DFT results

KSbS2 [R-3m]; r²SCAN+rVV10; mean electron effective mass 0.29 electron masses
zinc-blende aluminium phosphide [F-43m, #216]; PBEsol+D3(BJ); mean electron effective mass 0.31 electron masses
cubic boron monophosphide, at 4 GPa; GFN1-xTB (tight binding); mean electron effective mass 0.51 electron masses [experiment: BP (zincblende, F-43m) at ambient pressure: electron mass 0.67 m_e (300 K)]
Mg₃SSeTe [P3m1, #156], -1% uniaxial strain along [11-20]; DFT-PBE; mean electron effective mass 0.21 electron masses
TiSiC₂ [P-4m2, #115]; DFT-PBE; mean electron effective mass 0.51 electron masses
Al3As2P [Cmc21]; DFT-PBE (remark: doubtful); mean electron effective mass 0.32 electron masses
B₆P₅N [Cm, #8], +3% shear strain between [100] and [010]; DFT (LDA) (remark: doubtful); mean electron effective mass 0.36 electron masses
MgZnSe₂ [P3m1, #156], -1% biaxial strain in the (0001) plane; DFT-PBEsol; mean electron effective mass 0.13 electron masses
KAs₄O₆I [P6/mmm, #191]; DFT (r2SCAN); mean electron effective mass 0.38 electron masses
Mg₄Te₃Se [Cm, #8]; DFT (LDA); mean electron effective mass 0.20 electron masses
copper iron diselenide [I-42d, #122]; r²SCAN+rVV10; mean electron effective mass 1.84 electron masses
ScInN₂ [R-3m, #166], +3.6% shear strain between [0001] and [1-100]; DFT-PBE; mean electron effective mass 0.70 electron masses
CuAg3I4 [P-43m]; DFT-PBE; mean electron effective mass 0.17 electron masses
Sr2ZnN2 [I4/mmm], +0.75% biaxial strain in the (001) plane; TASK; mean electron effective mass 0.60 electron masses
chalcopyrite-type LiPN₂, at 15 GPa; DFT-PBEsol; mean electron effective mass 0.42 electron masses
calcite-type scandium orthoborate; DFT-PBEsol; mean electron effective mass 1.42 electron masses